Computed values

Task: estimate the DFT (r2SCAN) result for Pa2BeB10 in Pbam.
Answer: ε″ (interband, 3 eV) 21 and ε″ (interband, 5 eV) 10

Q: What does PET-MAD-S 1.6 (machine-learned potential) give for Hf3PtCu2Zn3 in P-62m (remark: doubtful: it relaxed to a cell whose proportions differ from the given one's by over 8%)?
A: The C44 is 78.66 GPa, the νH is 0.351, the longitudinal wave velocity of the polycrystalline aggregate is 4.032 km/s, the polycrystalline transverse sound velocity is 1.933 km/s and the Debye temperature from elastic constants is 255.8 K.

Task: estimate the r²SCAN+rVV10 with HSE06 band edges result for a Zn-on-Bi antisite (Zn_Bi) in Ba2ZnBi2 in Ibam (under the most favorable growth conditions for the defect).
Answer: formation energy in the +2 charge state with the Fermi level at the valence band maximum 1.92 eV, formation energy in the +1 charge state with the Fermi level at the valence band maximum 1.62 eV, formation energy in the 0 charge state with the Fermi level at the valence band maximum 1.88 eV, formation energy in the -1 charge state with the Fermi level at the valence band maximum 2.29 eV and formation energy in the -2 charge state with the Fermi level at the valence band maximum 3.04 eV

Task: estimate the DFT (r2SCAN) result for LiBaSrIrO6 in P4/nmm (remark: the magnetic order is undecided).
Answer: largest atomic magnetic moment 0.72 μB, saturation magnetic polarisation Js 0.00 T, absolute spin polarisation at the Fermi level 0.00 % and ferromagnetic stabilization energy relative to the lowest competing magnetic order -3.7 meV per magnetic atom

Task: estimate the r²SCAN0 result for B2 PdAl in Pm-3m.
Answer: volume 14 Å³/atom

Task: estimate the DFT (r2SCAN) result for BaCu2S2 in Pnma (remark: without LO-TO splitting).
Answer: top zone-centre optical mode 295 1/cm

Q: What does r²SCAN+U+rVV10 give for CoC8O4F4·4H2O in P-1?
A: The local magnetic moment on Co is 2.64 μB.

Task: estimate the r²SCAN+U result for monoclinic strontium cobalt tungstate.
Answer: total magnetic moment per atom 0.0 μB per atom

Task: estimate the r²SCAN+rVV10 result for the (0001) CoGaS3 surface in P321 (non-spin-polarized).
Answer: VBM depth below vacuum 4.0 eV

Task: estimate the PET-OMat-S+D3(BJ) (machine-learned potential) result for ScInS3 in P21/m.
Answer: softest optical mode frequency at q = 0 (negative if unstable) 30.21 1/cm

Task: estimate the DFT (r2SCAN) result for MgPdAu in Cmcm.
Answer: elastic stiffness constant C11 149 GPa, elastic stiffness constant C12 99.8 GPa, elastic stiffness constant C13 96.6 GPa, elastic stiffness constant C22 158 GPa, elastic stiffness constant C23 102 GPa and elastic stiffness constant C33 171 GPa

Task: estimate the DFT (r2SCAN) result for Sc5Ga2C3 in R-3m.
Answer: calculated band gap 0.0 eV

Q: What does DFT (r2SCAN) give for Sc3Ti2Zn3 in Immm?
A: The principal EFG component Vzz at the Ti site is -2.70 ×10²¹ V/m², the EFG asymmetry parameter η at the Ti site is 0.02, the modulus of the titanium nuclear quadrupole coupling e²Qq/h is 16.1 MHz and the highest ν_NQR(Ti) is 3.45 MHz.

Q: What does hybrid DFT (HSE06) give for interstitial C in amorphous TiO2 (mean over sites) (remark: this method failed its lab check; a learned potential made the glass; the carrier often lies away from the defect)?
A: The (4+/3+) CTL above the VBM is 3.34 eV and the (4+/3+) CTL below the CBM is 0.90 eV.

Q: What does r²SCAN+SOC give for palladium disulfide in C2/m (remark: The undoped crystal's own electrons and holes change the coefficient by 10 μV/K or more up to 10¹⁹ per cm³ at 300 K, up to 10²⁰ at 600 K and up to 10²⁰ at 900 K, and the second set's often at heavier doping and lower temperature too. Those values, of which some even have their sign reversed, hang on the gap, and on giving electrons and holes the same relaxation time. r2SCAN usually makes a gap too narrow. HSE06 gives these bands a gap of 0.84 eV)?
A: The S_undoped(300 K) is -96 μV/K, the S_undoped(600 K) is -71 μV/K and the S_undoped(900 K) is -68 μV/K.

Q: What does DFT (r2SCAN) give for Ti2W2C3 in C2/m?
A: The principal EFG component Vzz at the Ti site is 1.70 ×10²¹ V/m², the EFG asymmetry parameter η at the Ti site is 0.08, the modulus of the titanium nuclear quadrupole coupling e²Qq/h is 10.1 MHz, the highest ν_NQR(Ti) is 2.17 MHz, the principal EFG component Vzz at the W site is -18.0 ×10²¹ V/m² and the EFG asymmetry parameter η at the W site is 0.24.

Q: What does r²SCAN+rVV10 give for Ba2P7Br in P21/m?
A: The electron mass parallel to the b-axis is 0.49 m₀, the me* (5° from [10−1]) is 0.90 m₀ and the me* (22° from a*) is 1.1 m₀.

Q: What does hybrid DFT (HSE06) give for schafarzikite-type NiSb2O4?
A: The phonon mean free path at which the normalized cumulative κL reaches 0.5 (BTE with HSE06, T = 300 K) is 17.8 nm and the fraction of the scattering of heat-carrying phonons arising from four-phonon (4ph) processes in an HSE06 Boltzmann transport calculation at 300 K is 19.8 %.

Q: What does AM05 give for VCo in Pm-3m?
A: The total magnetic moment per atom is 0.9 μB per atom.

Q: What does r²SCAN+U give for ytterbium iron garnet (Yb3Fe5O12)?
A: The n(O 2p) per atom summed over filled states is 5.1 and the DOS-weighted average of E − E_VBM over occupied O 2p states is -2.94 eV.

Task: estimate the DFT (r2SCAN) result for Ti5Cr in P-62m.
Answer: total magnetic moment per atom 0.3 μB per atom

Task: estimate the DFT (r2SCAN) result for the (011) surface of wolframite-type MgWO4 in P2/c (ending in O over Mg, from the bulk band edges).
Answer: surface EA 2.8 eV

Q: What does DFT (r2SCAN) give for K3PuO4(OH)2·2H2O in P21/c?
A: The mean phonon frequency ⟨ω⟩ for K atoms is 126 1/cm, the mean phonon frequency ⟨ω⟩ for Pu atoms is 159 1/cm, the mean phonon frequency ⟨ω⟩ for O atoms is 370 1/cm and the mean phonon frequency ⟨ω⟩ for H atoms is 1681 1/cm.

Q: What does DFT (r2SCAN) give for a random alloy of Y0.5Ca0.5Ge in Cmcm?
A: The mixing enthalpy is 31.6 meV/atom, the mixing enthalpy interaction parameter is 0.253 eV per shared site, the crystallographic density Dx is 4.84 g/cc and the relative volume of mixing ΔV_mix/V_Vegard is -0.6 %.